Computed values

When the Se 3d5/2 core level of Sb2TeSe2 [R3m] is calculated with DFT-HSE06, the binding energy E_B (E_VBM = 0) is 52.88 eV.

We ran DFT-HSE06 on the O(1s) photoemission peak of AgTlTeO₃ [Iba2] and found that its binding energy E_B (E_VBM = 0) is 527.39 eV.

We ran DFT-r2SCAN on the O(1s) photoemission peak of downeyite (SeO₂) (reference: IrO2, in space group 136) and found that its binding energy E_B (E_VBM = 0) is 529.11 eV, its BE shift is -0.89 eV, its initial-state contribution to the binding energy shift is -2.40 eV and its final-state relaxation component of ΔBE is 1.51 eV.

We ran DFT-r2SCAN on the Mg(2p) photoemission peak of MgO (reference: magnesium, in space group 194) and found that its binding energy E_B (E_VBM = 0) is 47.72 eV, its BE shift is -1.78 eV, its initial-state contribution to the binding energy shift is -4.13 eV and its final-state relaxation component of ΔBE is 2.36 eV.

We ran DFT-r2SCAN on the O(1s) photoemission peak of thoreaulite (Ta₂SnO₆) (reference: IrO2, in space group 136) and found that its binding energy E_B (E_VBM = 0) is 529.31 eV, its BE shift is -0.69 eV, its initial-state contribution to the binding energy shift is -1.99 eV and its final-state relaxation component of ΔBE is 1.29 eV.

We ran DFT-HSE06 on the Ti 2p3/2 core level of Ba2ZrTiO6 [Fm-3m] and found that its binding energy E_B (E_VBM = 0) is 455.55 eV.

We ran DFT-r2SCAN on the Te(3d) photoemission peak of Cd₄TeSe₃ [P-43m] (reference: NiTe2, in space group 164) and found that its binding energy E_B (E_VBM = 0) is 571.76 eV, its BE shift is -0.86 eV, its initial-state contribution to the binding energy shift is -1.87 eV and its final-state relaxation component of ΔBE is 1.01 eV.

When the Sn 3d5/2 core level of β-SnSe [Cmcm] is calculated with DFT-HSE06, the binding energy E_B (E_VBM = 0) is 482.95 eV.

When the N(1s) photoemission peak of CdCN₂ [R-3m] (reference: TiN, in space group 225) is calculated with DFT-r2SCAN, the binding energy E_B (E_VBM = 0) is 396.86 eV, the BE shift is -0.31 eV, the initial-state contribution to the binding energy shift is -1.83 eV and the final-state relaxation component of ΔBE is 1.52 eV.

We ran DFT-r2SCAN on the As(3d) photoemission peak of AsPO₄ [Pnma] (reference: arsenic, in space group 166) and found that its binding energy E_B (E_VBM = 0) is 42.51 eV, its BE shift is 0.81 eV, its initial-state contribution to the binding energy shift is -1.29 eV and its final-state relaxation component of ΔBE is 2.10 eV.

We ran DFT-r2SCAN on the Cd 3d core level of CdZn3Se4 [P-43m] (reference: cadmium, in space group 194) and found that its binding energy E_B (E_VBM = 0) is 404.25 eV, its BE shift is -0.95 eV, its initial-state contribution to the binding energy shift is -1.94 eV and its final-state relaxation component of ΔBE is 0.99 eV.

When the Zn(2p) photoemission peak of wurtzstannite SnZnCu₂S₄ (reference: zinc, in space group 194) is calculated with DFT-r2SCAN, the binding energy E_B (E_VBM = 0) is 1022.01 eV, the BE shift is 0.21 eV, the initial-state contribution to the binding energy shift is -0.76 eV and the final-state relaxation component of ΔBE is 0.97 eV.

When the Te(3d) photoemission peak of defect chalcopyrite In₂CdTe₄ (reference: NiTe2, in space group 164) is calculated with DFT-r2SCAN, the binding energy E_B (E_VBM = 0) is 572.11 eV, the BE shift is -0.51 eV, the initial-state contribution to the binding energy shift is -1.34 eV and the final-state relaxation component of ΔBE is 0.83 eV.

When the O(1s) photoemission peak of beta-V₂Cu₂O₇ is calculated with DFT-HSE06, the binding energy E_B (E_VBM = 0) is 526.82 eV.

We ran DFT-HSE06 on the Y(3d5/2) photoemission peak of γ-Y₂Si₂O₇ [P2₁/c] and found that its binding energy E_B (E_VBM = 0) is 153.56 eV.

We ran DFT-HSE06 on the Ga(2p3/2) photoemission peak of Ga₂Te₅ [I4/m] and found that its binding energy E_B (E_VBM = 0) is 1113.75 eV.

We ran DFT-r2SCAN on the O(1s) photoemission peak of monoclinic wolframite-type WCuO₄ (reference: IrO2, in space group 136) and found that its binding energy E_B (E_VBM = 0) is 528.95 eV, its BE shift is -1.05 eV, its initial-state contribution to the binding energy shift is -2.08 eV and its final-state relaxation component of ΔBE is 1.03 eV.

We ran DFT-HSE06 on the Sc(2p3/2) photoemission peak of ScY₃O₆ [R-3] and found that its binding energy E_B (E_VBM = 0) is 397.45 eV.

When the Nb(3d) photoemission peak of V₂Nb₂SrO₁₁ [Cm] (reference: niobium, in space group 229) is calculated with DFT-r2SCAN, the binding energy E_B (E_VBM = 0) is 204.96 eV, the BE shift is 2.66 eV, the initial-state contribution to the binding energy shift is 0.89 eV and the final-state relaxation component of ΔBE is 1.77 eV.

When the Ta(4f) photoemission peak of M-Ta₃LiO₈ (reference: tantalum, in space group 229) is calculated with DFT-r2SCAN, the binding energy E_B (E_VBM = 0) is 23.44 eV, the BE shift is 1.84 eV, the initial-state contribution to the binding energy shift is -0.02 eV and the final-state relaxation component of ΔBE is 1.86 eV.

We ran DFT-r2SCAN on the Zn(2p) photoemission peak of ZnCd₇Te₈ [F-43m] (reference: zinc, in space group 194) and found that its binding energy E_B (E_VBM = 0) is 1021.57 eV, its BE shift is -0.23 eV, its initial-state contribution to the binding energy shift is -1.19 eV and its final-state relaxation component of ΔBE is 0.96 eV.

When the Ba(3d) photoemission peak of InCu₃BaS₄ [Ama2] (reference: barium, in space group 229) is calculated with DFT-r2SCAN, the binding energy E_B (E_VBM = 0) is 780.03 eV, the BE shift is -0.47 eV, the initial-state contribution to the binding energy shift is -1.76 eV and the final-state relaxation component of ΔBE is 1.29 eV.

We ran DFT-r2SCAN on the Sr(3d) photoemission peak of pseudowollastonite-type SrGeO₃ [C2/c] (reference: strontium, in space group 225) and found that its binding energy E_B (E_VBM = 0) is 130.95 eV, its BE shift is -3.25 eV, its initial-state contribution to the binding energy shift is -5.39 eV and its final-state relaxation component of ΔBE is 2.14 eV.

We ran DFT-r2SCAN on the Se(3d) photoemission peak of Ag₃PSe₄ [Pmn2₁] (reference: 2H-NbSe2, in space group 194) and found that its binding energy E_B (E_VBM = 0) is 54.03 eV, its BE shift is 0.93 eV, its initial-state contribution to the binding energy shift is 0.43 eV and its final-state relaxation component of ΔBE is 0.50 eV.

We ran DFT-HSE06 on the Ag(3d5/2) photoemission peak of α-GaAgO₂ and found that its binding energy E_B (E_VBM = 0) is 365.02 eV.

When the S(2p3/2) photoemission peak of HfS₃ [P2₁/m] is calculated with DFT-HSE06, the binding energy E_B (E_VBM = 0) is 160.77 eV.

When the P 2p core level of Zn(H2PO2)2 [Pmma] (reference: CoP, in space group 62) is calculated with DFT-r2SCAN, the binding energy E_B (E_VBM = 0) is 130.48 eV, the BE shift is 0.98 eV, the initial-state contribution to the binding energy shift is -1.80 eV and the final-state relaxation component of ΔBE is 2.78 eV.

When the U 4f core level of BiScUO6 [P-31c] (reference: uranium, in space group 63) is calculated with DFT-r2SCAN, the binding energy E_B (E_VBM = 0) is 379.87 eV and the initial-state contribution to the binding energy shift is 0.91 eV.

When the Bi(4f) photoemission peak of Bi₄Ge₃O₁₂ [I-43d] (reference: bismuth, in space group 166) is calculated with DFT-r2SCAN, the binding energy E_B (E_VBM = 0) is 157.17 eV, the BE shift is 0.17 eV, the initial-state contribution to the binding energy shift is -1.35 eV and the final-state relaxation component of ΔBE is 1.52 eV.

We ran DFT-r2SCAN on the O(1s) photoemission peak of tetragonal NbYO₄ (reference: IrO2, in space group 136) and found that its binding energy E_B (E_VBM = 0) is 527.81 eV, its BE shift is -2.19 eV, its initial-state contribution to the binding energy shift is -3.63 eV and its final-state relaxation component of ΔBE is 1.44 eV.

When the Ba 3d core level of Ba3Y4O9 [R32] (reference: barium, in space group 229) is calculated with DFT-r2SCAN, the binding energy E_B (E_VBM = 0) is 778.38 eV, the BE shift is -2.12 eV, the initial-state contribution to the binding energy shift is -3.90 eV and the final-state relaxation component of ΔBE is 1.78 eV.

We ran DFT-HSE06 on the S(2p3/2) photoemission peak of AgPS₃ [C2/m] and found that its binding energy E_B (E_VBM = 0) is 161.11 eV.